compound	space group	functional	result
triclinic OsHCl6	P-1	r2SCAN+rVV10	density-of-states mass of conduction electrons 4.4 m_0; Nc at 300 K 2.3e+20 cm^-3; spacing of the two lowest conduction bands in the spin channel of the CBM 0.10 eV; hole effective mass mp* 3.1 m_0; hole DOS effective mass 4.8 m_0; Nv at 300 K 2.7e+20 cm^-3
Ba3NpTi2O9	P-3m1	r²SCAN	density-of-states mass of conduction electrons 3.0 m_0; Nc at 300 K 1.3e+20 cm^-3; spacing of the two lowest conduction bands in the spin channel of the CBM 0.00 eV; hole effective mass mp* 11 m_0; hole DOS effective mass 14 m_0; Nv at 300 K 1.3e+21 cm^-3
rhombohedral NiPtB2O6	R-3	r2SCAN+U	density-of-states mass of conduction electrons 6.4 m_0; Nc at 300 K 4.1e+20 cm^-3; spacing of the two lowest conduction bands in the spin channel of the CBM 0.19 eV; opposite-spin CB edge relative to the overall CB minimum 0.13 eV; hole effective mass mp* 2.4 m_0; hole DOS effective mass 7.5 m_0
Cs3Cu2O4	Cmcm	r²SCAN	density-of-states mass of conduction electrons 7.2 m_0; Nc at 300 K 4.8e+20 cm^-3; spacing of the two lowest conduction bands in the spin channel of the CBM 0.18 eV; hole effective mass mp* 18 m_0; hole DOS effective mass 10 m_0; Nv at 300 K 8.3e+20 cm^-3